{"formula": "orthorhombic Ga2Pt4HfMg", "sg": "Amm2, no. 38", "xc": "r²SCAN", "near-Fermi-level density of states (DOS, window half-width ≈ 0.2 eV) [states/eV per atom]": 0.288}
{"formula": "B2 VRu", "sg": "Pm-3m", "case": "+1.5% uniaxial strain along [111]", "xc": "r²SCAN", "near-Fermi-level density of states (DOS, window half-width ≈ 0.2 eV) [states/eV per atom]": 1.544, "mean Fermi velocity ⟨vF⟩ [10⁵ m/s]": 3.128, "energy difference ΔE with respect to the unstrained lattice [meV/atom]": 2.457, "uniaxial normal stress (compression negative) [GPa]": 3.855}
{"formula": "cubic RhSi2", "sg": "Fm-3m, no. 225", "xc": "OFR2", "near-Fermi-level density of states (DOS, window half-width ≈ 0.2 eV) [states/eV per atom]": 0.319, "mean Fermi velocity ⟨vF⟩ [10⁵ m/s]": 8.627}
{"formula": "TaNb3AsSb3", "sg": "Pmm2", "xc": "LDA", "near-Fermi-level density of states (DOS, window half-width ≈ 0.2 eV) [states/eV per atom]": 0.249}